Simulation summary

[DFT-r2SCAN] orthorhombic Ac3NpN4 in Pmn21, neptunium-237 Mössbauer spectra: Np isomer shift relative to NpAl2 = -10 mm/s
[r2SCAN+rVV10] orthorhombic SrAuNpTe3 in Cmcm, neptunium-237 Mössbauer spectra: Np isomer shift relative to NpAl2 = 28 mm/s
[DFT-r2SCAN] triclinic MnNpO4(OH)2 in P-1, neptunium-237 Mössbauer spectra: Np isomer shift relative to NpAl2 = -75 mm/s